DFT results

Q: What does DFT-r2SCAN give for Hf<sub>2</sub>CrPd<sub>9</sub> in P4/mmm?
A: The Hf–Pd nearest-neighbor distance is 2.76 Å, the Cr–Pd nearest-neighbor distance is 2.79 Å and the Pd–Pd nearest-neighbor distance is 2.79 Å.

Q: What does DFT-r2SCAN give for RaSrBiCmO<sub>6</sub> in P-1?
A: The ⟨q<sub>Bader</sub>⟩(Ra) is 1.61 e, the ⟨q<sub>Bader</sub>⟩(Sr) is 1.64 e, the ⟨q<sub>Bader</sub>⟩(Bi) is 2.52 e, the mean net Bader charge per curium atom is 2.10 e and the ⟨q<sub>Bader</sub>⟩(O) is -1.31 e.

Q: What does r²SCAN+rVV10 give for Ba3Pt2Sb3 in Cmcm?
A: The formation energy per atom is -1.05 eV per atom.

Q: What does r²SCAN+rVV10 give for La<sub>2</sub>SeS in P4/mmm?
A: The CIE 1976 lightness is 59, the CIE a* is 22, the b* coordinate in CIELAB colour space is 8 and the C* value in CIELAB color space is 23.

Q: What does r²SCAN+rVV10 give for Ca2Os2I in P63/mmc?
A: The principal EFG component V<sub>zz</sub> at the Ca site is -0.39 ×10²¹ V/m², the EFG asymmetry parameter η at the Ca site is 0.00, the absolute value of the nuclear quadrupole coupling constant of calcium is 0.386 MHz, the frequency of the uppermost Ca NQR line is 0.083 MHz, the principal EFG component V<sub>zz</sub> at the I site is 7.89 ×10²¹ V/m² and the EFG asymmetry parameter η at the I site is 0.00.

Q: What does r²SCAN+U give for MnIr2O4 in Fd-3m?
A: The net spin moment is 0.00 Bohr magnetons per atom.

Q: What does r²SCAN with HSE06 band edges give for interstitial Ge in SrCa3Ge2 in Pmc21 (in the growth that favours it most) (remark: further charges may be stable)?
A: The formation energy at the VBM for charge state +3 is 2.25 eV, the formation energy at the VBM for charge state +2 is 1.27 eV, the formation energy at the VBM for charge state +1 is 1.35 eV, the formation energy at the VBM for charge state 0 is 1.76 eV, the formation energy at the VBM for charge state -1 is 2.63 eV and the formation energy at the VBM for charge state -2 is 3.38 eV.

Q: What does r²SCAN+rVV10 give for Fd-3m LuIr<sub>2</sub>(111) on a Fm-3m Na<sub>2</sub>S(111) substrate (remark: this method failed a lab check: work of separation)?
A: The W<sub>sep</sub> is 1.11 J m-2.

Q: What does DFT-HSE06 give for the (001) surface of CdZnSi<sub>2</sub>As<sub>4</sub> in I-4 (terminated by a half layer of CdSi, with 2 As beneath, from the bulk band edges)?
A: The surface EA is 3.10 eV.

Q: What does DFT-r2SCAN give for Ti<sub>6</sub>O in P-31m (evaluated at temperature T = 300 K) (remark: metallic, and in good metals electrons carry most of the heat; the lattice part leaves out scattering by electrons, so may be too high)?
A: The electronic heat conductivity λ<sub>e</sub> at 300 K by the Wiedemann–Franz–Lorenz law is 11 W/m-K, the lattice contribution to the thermal conductivity along a within one grain of size 100 nm is 10 W/m-K, the lattice thermal conductivity along the b axis within a single 100 nm grain is 10 W/m-K and the lattice thermal conductivity along the c axis within a single 100 nm grain is 12 W/m-K.

Task: estimate the DFT-r2SCAN result for CaPt2Ga2 in I4/mmm.
Answer: T<sub>lum</sub> (film thickness 10 nm) 28 %, hyperbolic spectral bandwidth Δ(ħω) 0.00 eV and average imaginary part of the interband relative permittivity (800–2500 nm) 37

Task: estimate the r²SCAN+U result for BaCoOsO6 in P312.
Answer: phonon contribution to the Helmholtz free energy (T = 50 K) 70 meV per atom, phonon contribution to the Helmholtz free energy (T = 100 K) 68 meV per atom, phonon contribution to the Helmholtz free energy (T = 200 K) 57 meV per atom, phonon contribution to the Helmholtz free energy (T = 298 K) 40 meV per atom, phonon contribution to the Helmholtz free energy (T = 600 K) -48 meV per atom and phonon contribution to the Helmholtz free energy (T = 1000 K) -219 meV per atom

Q: What does DFT-r2SCAN give for K<sub>3</sub>NpPu<sub>2</sub>O<sub>9</sub> in P-3m1?
A: The volume per atom is 15.6 Å³ per atom.

Task: estimate the r²SCAN+rVV10 result for YAlC in Cmcm (remark: metallic, and in good metals electrons carry most of the heat).
Answer: κ<sub>e</sub> at 300 K (Wiedemann–Franz, r2SCAN) 33 W/m-K, B/G 1.42, v<sub>l</sub> 6.97 km/s, v<sub>t</sub> 4.20 km/s, Debye sound velocity v<sub>D</sub> 4.65 km/s, characteristic Debye temperature Θ 546 K and κ<sub>ph</sub>,min 1.3 W/m-K

Q: What does DFT-HSE06 give for PbHfN<sub>2</sub> in P4/nmm (in the BaHfN<sub>2</sub> lattice) (remark: doubtful: two programs disagree under PBEsol)?
A: The theoretical band gap is 1.16 eV.

Task: estimate the r²SCAN+rVV10 result for Rb2PbHgCl6 in R-3.
Answer: ΔE<sub>hull</sub> 40 meV per atom, E<sub>coh</sub> 2.94 eV per atom, density 4.27 g/cc and spin-orbit-corrected formation energy per atom -1.573 eV per atom

Task: estimate the MACE-MPA-0 (machine-learned potential) result for Co<sub>3</sub>Zn in P-6m2.
Answer: formation energy per atom 0.01 eV per atom

Q: What does DFT (LDA) give for NbNi<sub>2</sub>Si<sub>2</sub> in I4/mmm?
A: The formation energy per atom is -0.66 eV per atom.

Task: estimate the r²SCAN+U result for Mg<sub>2</sub>MoO<sub>4</sub> in P4<sub>1</sub>22.
Answer: volume per atom 11.3 Å³ per atom

Task: estimate the r²SCAN+D3(BJ) result for NOBr in Pnma.
Answer: formation energy per atom -0.03 eV per atom

Q: What does DFT-r2SCAN give for MnPdTe in F-43m?
A: The ⟨q<sub>Bader</sub>⟩(Mn) is 1.00 e, the ⟨q<sub>Bader</sub>⟩(Pd) is -0.63 e and the ⟨q<sub>Bader</sub>⟩(Te) is -0.37 e.

Task: estimate the Boltzmann equation in the hybrid HSE06 result for NiTaO<sub>4</sub> in I4<sub>1</sub>md (temperature: 300).
Answer: mean relative phonon linewidth at 300 K (BTE, HSE06) 1.54 %

Task: estimate the DFT-r2SCAN result for O'3-NaNiO<sub>2</sub> in C2/m.
Answer: modulus of elasticity in shear 81 GPa and modulus of elasticity in tension 202 GPa

Task: estimate the DFT-r2SCAN result for Ca<sub>6</sub>Ag<sub>2</sub>Zn in Fmmm.
Answer: volume-normalized absorption cross section of a small nanosphere in water (400–700 nm) 62 μm²/μm³ and volume-normalized absorption cross section of a small nanosphere in water (700–1350 nm) 5.0 μm²/μm³